Within DFT-r2SCAN, BaMoWO₆ in P312 is found to have a cell volume of 139.4 Å³ and a number of formula units Z of 1.

CaScZn₄ in F4̄3m was studied in N12, where its cell volume (Z = 4) equals 429.2 Å³.

HgZn4Se2S2Te in Pm was studied in PET-OMat-S+D3(BJ) (machine-learned potential), where its cell volume equals 467.4 Å³ and its number of formula units Z equals 2.

Within DFT-HSE06, PbCd₃Te₄ in R3m is found to have a cell volume (hexagonal axes, Z = 3) of 914.7 Å³.

Within DFT-r2SCAN, CaGaGeN₃ in Cc is found to have a cell volume (24 atoms) of 310.3 Å³.

Within r2SCAN+rVV10, Mg₃ZnSe₄ in Pmn2₁ is found to have a cell volume of 401.6 Å³, a number of formula units Z of 2 and a volume per atom of 25.10 Å³.

Within DFT-PBE, YCuAl in P6̄2m is found to have a cell volume of 173.3 Å³ and a number of formula units Z of 3.

SrAgPt₂Sn in I4̄m2 was studied in DFT-r2SCAN, where its cell volume (Z = 2) equals 221.8 Å³.

K3Fe2Co10As36 in P-1 was studied in DFT-r2SCAN, where its cell volume equals 854.2 Å³ and its number of formula units Z equals 1.

Within PET-OMAD-S (machine-learned potential), ReCrO₆ in P4/mmm is found to have a cell volume of 99.14 Å³ and a number of formula units Z of 1.

Cu₇Zn₂Al in Amm2 was studied in DFT-r2SCAN, where its cell volume (20 atoms) equals 240.6 Å³ and its volume per atom equals 12.03 Å³.

Ba₂SrFeO₆ in Fm3̄m was studied in DFT-r2SCAN, where its cell volume equals 598.4 Å³ and its number of atoms in the cell equals 40.

Within PET-OMat-S (machine-learned potential), Pt₂GeSi in Pmc2₁ is found to have a cell volume (8 atoms) of 128.7 Å³ and a volume per atom of 16.09 Å³.

Within r2SCAN+rVV10, KBiSn₂Br₈ in P2/m is found to have a cell volume of 426.1 Å³, a number of formula units Z of 1 and a volume per atom of 35.51 Å³.

Within DFT-r2SCAN, Zr₂B in R3̄m is found to have a cell volume (hexagonal axes) of 306.4 Å³ and a number of formula units Z of 6.

Within r2SCAN+rVV10, HfTe₂ in P3̄m1 is found to have a cell volume of 92.48 Å³ and a number of formula units Z of 1.